First-principles data

compound, space group, method, "area-weighted surface energy of the Wulff shape (MLIP-relaxed slabs, no DFT relaxation) [J/m²]", "relative area of the predominant {hkl} family on the equilibrium crystal shape (ECS), from MLIP-optimized slabs without DFT reoptimization [%]", flatness of the Wulff polyhedron based on surface slabs relaxed only with a machine-learned force field, elongation of the Wulff polyhedron based on surface slabs relaxed by a machine-learned force field instead of DFT, "Wulff particle sphericity Ψ (surface slabs relaxed by a machine-learning force field, not DFT)"
Y3Ge5, Fdd2, "a learned potential, on slabs that it relaxed and DFT didn't", 1.12, 27, 1.04, 1.03, 0.96